First-principles data

Within r²SCAN+U, at the ground state's structure, LiBaMgAlGeN₄ (space group I4̄, no. 82) (site: Ba1) is found to have an estimated energy of the trivalent cerium 5d state below the bottom of the conduction band of 0.82 eV.

Within r²SCAN+U, at the ground state's structure, Y₃AlSi₅ON₁₀ (space group P2, no. 3) (site: Y1) is found to have an estimated energy of the trivalent cerium 5d state below the bottom of the conduction band of 0.61 eV.